Compound, Symmetry, Method, Result
Au2SbTe, #187, r²SCAN+SOC, volume of the unit cell 96.89 Å³; number of atoms in the cell 4
PbGe4SiN8, #82, HSE06 hybrid DFT, unit-cell volume (Z = 2) 329.6 Å³
MoCr2MnAl2, #99, r2SCAN meta-GGA, unit cell volume (6 atoms) 83.82 Å³
EuScAl8, C2/m, DFT-LDA, unit cell volume (20 atoms) 378.6 Å³; volume per atom 18.93 Å³
Ag2Zn2TeO6, C2/m, r2SCAN meta-GGA, unit cell volume (Z = 2) 306.2 Å³
V3FeB2, #25, r2SCAN meta-GGA, cell volume V 123.0 Å³; number of atoms in the cell 12
ThCr2Si2-type LaPd2As2, -, DFT (PBEsol), cell volume (10 atoms) 190.2 Å³
BaYPt10, #47, r2SCAN meta-GGA, cell volume V (12 atoms) 224.5 Å³; volume per atom 18.71 Å³
AsTeBr, C2/m, r²SCAN+rVV10, unit cell volume (12 atoms) 343.1 Å³
Au13Si2, P-1, r2SCAN meta-GGA, cell volume 271.4 Å³; number of formula units Z 1; volume per atom 18.09 Å³
Mg3AlGaS6, #160, DFT (PBEsol), "volume of the unit cell (hexagonal axes, 33 atoms) 684.5 Å³"
MnFe3Al2, #65, r2SCAN meta-GGA, unit cell volume 152.0 Å³; number of formula units Z 2; volume per atom 12.67 Å³